Simulation summary

| formula | space group | theory | remark | result |
|---|---|---|---|---|
| Mn3ScSi | Cmcm, orthorhombic | r2SCAN meta-GGA | - | magnetic moment 0.00 μB/formula unit |
| CoMnFe2Sr2Si4 | C222, orthorhombic | r2SCAN meta-GGA | doubtful: the cell isn't fully relaxed; another spin order may be lower | total magnetic moment 9.03 μB/formula unit |